* Ba2Sb [Cmcm]: r2SCAN+rVV10 total ms (with SOC) 0.89 μB per formula unit
* americium oxybromide, nanosheet, isotropic in-plane strain of +0.75%: PBEsol magnetization M 2.00 μB per atom
* La4Ru4SiGe3 [I4mm]: PBEsol electronic DOS in a window of about ±0.4 eV centered on the Fermi energy 0.706 states/eV per atom, G_Hill 38.92 GPa, isotropic Young's modulus in the Voigt–Reuss–Hill (VRH) scheme 100.4 GPa, frequency of the highest optical mode at Γ in the computed cell 346.9 1/cm, formation energy referenced to the P4/nmm phases of LaRuGe and LaRuSi 0.191 meV per atom, isotropic Poisson ratio (VRH) 0.289
* YbFe2 [P6_3/mmc]: r²SCAN distance between nearest iron atoms 2.42 Å, shortest Yb–Fe distance 3.07 Å
* BaCuTeF [P4/nmm]: MS2 formation energy from the elements -1.96 eV atom⁻¹
* La5AgSi2 [I4/mcm]: r²SCAN formation energy from the elements -0.49 eV atom⁻¹
* KNaTe [Pnma], Na vacancy: r2SCAN+rVV10 with HSE06 band edges (remark: further charges may be stable) ZPL of the conduction-band-to-defect transition (initial charge state 0) 2.16 eV, Franck-Condon shift dFC for capture of an electron by a center of charge 0 0.40 eV, mean phonon energy of the q → q − 1 electron-capture transition with q = 0 17 meV, lower bound on the Huang–Rhys factor S for electron capture in charge state 0 23.9, classical nonradiative multiphonon (NMP) barrier for electron capture in charge state 0 1.91 eV, free-to-bound emission peak (radiative electron capture, initial q = 0) 1.76 eV
* BaSr4U3O14 [Cmce]: r2SCAN shifted to the HSE06 gap long-wavelength refractive index 1.95, high-frequency relative permittivity 3.80, index of refraction n for 589 nm light 1.99, static electronic birefringence 0.025, birefringence value (Δn) at λ = 589 nm 0.022, Abbe no. 31
* SrS3 [P-421m], electrons: r2SCAN + SOC maximum power factor per unit relaxation time (PF/τ) at 300 K 17 ×10¹⁰ W/(m K² s), maximum power factor per unit relaxation time (PF/τ) at 600 K 44 ×10¹⁰ W/(m K² s), maximum power factor per unit relaxation time (PF/τ) at 900 K 67 ×10¹⁰ W/(m K² s)
* Cu2TeBr6 [R-3], uniaxial [1-100] strain of -1.2%: optPBE-vdW energy relative to the unstrained structure 0.437 meV per atom, uniaxial normal stress (compression negative) -0.359 GPa
* SrBiO2Br [Cmcm], O on Br's site: r2SCAN with HSE06 band edges ZPL of the conduction-band-to-defect transition (initial charge state 0) 2.37 eV, Franck-Condon shift dFC for capture of an electron by a center of charge 0 0.86 eV, free-to-bound emission peak (radiative electron capture, initial q = 0) 1.51 eV, PL FWHM (300 K, electron capture, initial charge 0) 0.56 eV
* CaLa2N [P-3m1]: r2SCAN+rVV10 shear modulus 16.1 GPa, elastic modulus (E) 42.5 GPa, negative ratio of transverse to axial strain 0.32, density ρ 4.61 g cm⁻³, inverse volume compressibility 38.3 GPa, universal anisotropy index A^U 3.9